DFT results

When Mg5Cu in P-62m is calculated with PET-OMAD-S (machine-learned potential), the volume per atom is 19.5 Å³ per atom.